Computed values

HSE06 predicts that ThO(CN2) [C2/m] has a computed direct gap E_g^dir of 3.93 eV.